Q: What does r²SCAN give for the (120) surface of Sr3CaB8O16 (space group P-1)?
A: The surface energy is 0.70 J/m2.

Task: estimate the r²SCAN result for Li3La2AlSn4 (space group No. 115).
Answer: mean Bader charge (Li) 0.84 e, mean Bader charge (La) 1.44 e, mean Bader charge (Al) 0.97 e and mean Bader charge (Sn) -1.59 e

Q: What does r²SCAN give for BaSr4Ga2 (space group No. 65)?
A: The resistivity times mean free path along worst axis is 52.9 ×10⁻¹⁶ Ω m².

Q: What does r²SCAN give for Ti5ZnGa3 (space group No. 193)?
A: The quadrupole coupling size (Ga) is 21.9 MHz and the highest NQR line (Ga) is 11.0 MHz.

Task: estimate the r2SCAN + SOC result for Rb2AgInCl6 (space group No. 148).
Answer: valence spin splitting 0.00 meV, valence spin splitting coefficient α 0.00 eV Å, conduction spin splitting 0.00 meV and conduction spin splitting coefficient α 0.00 eV Å

Q: What does r2SCAN+rVV10 give for glassy aluminum yttrium strontium oxide (Al0.54Y0.32Sr0.14O1.43) (remark: a learned potential made the glass; this method failed its lab check; its conductivities tend to be low)?
A: The Allen-Feldman thermal conductivity (100 K) is 0.421 W/(m K), the Allen-Feldman thermal conductivity (150 K) is 0.590 W/(m K), the Allen-Feldman thermal conductivity (200 K) is 0.711 W/(m K), the Allen-Feldman thermal conductivity (250 K) is 0.796 W/(m K), the Allen-Feldman thermal conductivity (400 K) is 0.935 W/(m K) and the Allen-Feldman thermal conductivity (500 K) is 0.978 W/(m K).

Q: What does r²SCAN give for BaGa2O4 (barium gallate) (space group No. 5)?
A: The bulk over shear modulus is 5.61, the longitudinal sound speed is 3.87 km/s, the transverse sound speed is 1.47 km/s, the mean sound speed is 1.67 km/s, the Debye temperature is 192 K and the minimum lattice thermal conductivity is 0.56 W/(m K).

Q: What does r²SCAN give for Ba2Zn2(PO4)2(TeO3) (space group No. 14) (remark: without LO-TO splitting)?
A: The highest zone-center phonon is 1099 cm-1.

Task: estimate the r²SCAN result for Ba2RhPdZn6 (space group No. 225).
Answer: unscreened plasma energy of free electrons 3.54 eV, lowest plasmon 1.20 eV, width of clear window above plasmon 0.00 eV, sunlight absorbed by an opaque piece 56 %, daylight through a 10 nm film 35 % and mean interband ε2 from 800 to 2500 nm 12

Q: What does HSE06 give for a chlorine atom occupying an oxygen lattice site (Cl_O) in Li2GeO3 (lithium metagermanate) (space group No. 36) (site 8b at 0.15 0.18 0.4)?
A: The transition level above valence band (+1/-1) is 4.27 eV and the transition level below conduction band (+1/-1) is 1.40 eV.

Task: estimate the PBEsol result for Hf3IrAu2Al3 (space group No. 189) (at 8 GPa).
Answer: density of states within about 0.2 eV of the Fermi level 0.464 states/eV per atom

Task: estimate the r²SCAN result for CsV3O8 (caesium trivanadate) (space group No. 11).
Answer: computed band gap 2.30 eV

Q: What does HSE06+D3(BJ) give for Sn4S4Se3Te (space group No. 156)?
A: The computed band gap is 0.00 eV.

Task: estimate the MS1 result for LaPdCuZn (space group No. 160).
Answer: volume 19.9 Å³/atom

Q: What does r2SCAN+U give for CdFeTi(PO4)3 (space group No. 161)?
A: The mean Bader basin volume (Cd) is 16.2 Å³, the mean Bader basin volume (Fe) is 7.3 Å³, the mean Bader basin volume (Ti) is 6.9 Å³, the mean Bader basin volume (P) is 2.8 Å³ and the mean Bader basin volume (O) is 15.5 Å³.

Q: What does r2SCAN + SOC give for FeScIn2O6 (space group No. 146)?
A: The magnetic anisotropy constant is 0.058 MJ/m³ and the magnetic anisotropy energy is 0.043 meV per magnetic atom.

Task: estimate the r²SCAN result for LaPd4CuZn2 (space group No. 166).
Answer: field gradient's asymmetry (Zn) 0.00, quadrupole coupling size (Zn) 10.5 MHz and highest NQR line (Zn) 3.15 MHz

Q: What does r²SCAN give for La2Mg4CuAu (space group No. 38)?
A: The colour CIELAB (L*) is 86, the colour CIELAB (a*) is -1, the colour CIELAB (b*) is 1 and the colour CIELAB (C*) is 1.

Task: estimate the r²SCAN result for Y2Ni3PdGe4 (space group No. 115).
Answer: electron phonon coupling lambda 0.44, three lowest branches share of lambda 24 %, superconducting temperature 0.48 K, superconducting temperature anisotropic 0.61 K, superconducting temperature by McMillan's formula 0.56 K and superconducting temperature by Allen and Dynes formula 0.57 K

Q: What does r2SCAN+rVV10 with HSE06 band edges give for a BeSe (110) [F-43m]/Na5NpO6 (010) [C2/m] heterostructure?
A: The valence offset (film less substrate) is 1.15 eV and the conduction offset (film less substrate) is 1.54 eV.

Task: estimate the r2SCAN+U result for YBi2MnO6 (space group No. 1).
Answer: Curie Weiss temperature 2.8 K

Task: estimate the r²SCAN result for Y3NiAl3Sn2 (space group No. 189).
Answer: interband ε2 (0.5 eV) 19, interband ε2 (0.75 eV) 13, interband ε2 (1 eV) 17, interband ε2 (1.25 eV) 20, interband ε2 (1.5 eV) 27 and interband ε2 (2 eV) 19

Task: estimate the r2SCAN and r2SCAN+rVV10 result for S (space group P3221) (remark: signs depend on the cell's orientation).
Answer: electrons' part of the Pockels coefficient (r11) -0.10 pm/V and electrons' part of the Pockels coefficient (r41) 0.00 pm/V

Task: estimate the r2SCAN+rVV10 with HSE06 band edges result for a MoTeSe/PtTeSe van der Waals heterostructure (remark: this method failed a lab check: barrier for holes).
Answer: hole barrier from the lower sheet into the upper 0.172 eV